First-principles data

formula & symmetry & theory & unit cell volume [Å³] & number of atoms in the cell \\
\hline
Cu2ZnGe5P8 & P-4 & r²SCAN & 309.1 & 16 \\